Simulation summary

According to r2SCAN+rVV10, LiAg2IrF8 in P2/m has a volume of 13.7 Å³/atom. At the r2SCAN meta-GGA level, MnNi₄Si in C2/m, monoclinic shows a mean Bader charge (Mn) of 0.67 e, a mean Bader charge (Ni) of -0.23 e and a mean Bader charge (Si) of 0.25 e. According to r2SCAN+SOC, VO₂ in Pca2₁, orthorhombic has an orbital moments (spins along b, V) of -0.025 μB and an orbital moments (spins along a, V) of -0.014 μB. At the r2SCAN+rVV10 level, BaSr₂As₄ in Fdd2, orthorhombic shows a bulk modulus of 40 GPa.